Formula  Space group  System  Method  Result
Zr2FeNiIr2Al2  P-4m2  (001) surface, ending in NiIr over ZrAl  r²SCAN  WF 4.45 eV
Cr₂RuSe₄  P1̄  -  HSE  computed smallest valence-to-conduction band separation at the same k-point 0.86 eV
BiGaTe  Pm  -  r²SCAN shifted to the HSE06 gap + SOC  computed onset energy in excess of the band gap Eg 0.17 eV; E_onset (direct absorption, α = 10/μm) 1.69 eV; coefficient of direct absorption for 589 nm light 20 per μm; η_max of an ideal 0.5 μm thick solar cell (direct transitions only) 21.2 %
(101̄1) Au₂Sn₃ surface  R3̄c  slab thickness = 5.9 Å  LDA  WF 4.54 eV